Simulation summary

B-Ta2O5 [C2/c], Na on Ta's site by r²SCAN with HSE06 band edges -> transition level above valence band (0/-1) 1.69 eV, transition level below conduction band (0/-1) 3.00 eV
tetragonal MgP2 [P43212, No. 96], Si on the P site, 8b (0.2, 0.72, 0.44) by HSE06 -> transition level above valence band (+1/0) 0.38 eV, transition level below conduction band (+1/0) 1.77 eV, transition level above valence band (0/-1) 1.16 eV, transition level below conduction band (0/-1) 1.00 eV
corundum (Al2O3), B on the O site by HSE06 (remark: further charges may be stable) -> transition level above valence band (0/-1) 4.93 eV, transition level below conduction band (0/-1) 3.16 eV, transition level above valence band (-1/-2) 6.19 eV, transition level below conduction band (-1/-2) 1.90 eV, transition level above valence band (-2/-3) 7.58 eV, transition level below conduction band (-2/-3) 0.52 eV
orthorhombic Ba2Si [Pnma, No. 62], vanadium on the Ba site, Wyckoff 4c, x = 0.15, y = 0.25, z = 0.58 by r²SCAN with HSE06 band edges -> transition level above valence band (+3/+2) 0.03 eV, transition level below conduction band (+3/+2) 0.27 eV, transition level above valence band (+2/+1) 0.08 eV, transition level below conduction band (+2/+1) 0.22 eV, transition level above valence band (+1/0) 0.22 eV, transition level below conduction band (+1/0) 0.08 eV